Simulation summary

With r2SCAN+U+rVV10, we obtain for InMnI3 in P-6c2 a net moment per formula unit of 0.00 μB.
Calculations on Pb4Cu2Se3S2 in P-3m1 with r²SCAN yield a total spin moment of 0.00 μB/formula unit.
With r2SCAN+rVV10, we obtain for FeCN2 in P63/mmc a net moment of 0.00 μB/formula unit.
Calculations on Zn4KAs3 in Cmcm with r²SCAN yield a magnetic moment of 0.00 μB/formula unit.
Calculations on Ni2NdSb2 in P4/nmm with r²SCAN (remark: 4f moments left out) yield a total magnetic moment of 0.00 μB/formula unit.
With r²SCAN, we obtain for W6Ni6C in Fd-3m a total spin moment of 0.00 μB per formula unit.
With r²SCAN, we obtain for WC-type MoC a total magnetic moment per formula unit of 0.00 μB.
Calculations on SnCs3F5 in Cmc21 with r2SCAN+rVV10 yield a total magnetic moment of 0.00 μB per formula unit.
Calculations on Sc2TiO5 in Cmcm with r2SCANh yield a total magnetic moment of 0.00 μB per formula unit.
Calculations on CrCa2N3 in C2/c with r²SCAN yield a total spin moment of 0.00 μB/formula unit.
With HLE16, we obtain for FeLiO2 in P2/c a total magnetic moment per formula unit of 0.00 μB.
Calculations on Na3Si5B3O16 in P63 with r²SCAN yield a net magnetic moment of 0.00 μB/formula unit.
Calculations on Mg3TeO6 in R-3 with PBE yield a magnetic moment of 0.00 μB per formula unit.
With r²SCAN, we obtain for CuLa3SiS7 in P63 a magnetic moment of 0.00 μB/formula unit.
With r2SCAN+rVV10, we obtain for BeMgSb4 in F222 a net moment of 0.00 μB/formula unit.
Calculations on VSnPbCl6 in P-31c with r2SCAN+U+rVV10 yield a net moment of 3.00 μB/formula unit.
With PBEsol, we obtain for TlPtMnTi in F-43m (remark: doubtful; another spin order may be lower) a magnetic moment of 2.49 μB/formula unit.
With r²SCAN, we obtain for Mg5SiO4 in R-3m a magnetic moment per formula unit of 0.00 μB.
With r²SCAN, we obtain for Tl2TeO6 in P312 a magnetic moment of 0.00 μB per formula unit.
With r2SCAN+U, we obtain for Mo2OF4 in Cc a net moment per formula unit of 0.00 μB.
Calculations on Na4SnSe4 in P-42m with r2SCAN+rVV10 yield a total magnetic moment per formula unit of 0.00 μB.
With r²SCAN, we obtain for ThAcN2 in R-3m a net magnetic moment of 0.00 μB per formula unit.
Calculations on SrPd2Au3 in P6/mmm with r²SCAN yield a net moment per formula unit of 0.00 μB.
Calculations on InMgAgSe3 in P-4 with r2SCAN+rVV10 yield a net magnetic moment of 0.00 μB/formula unit.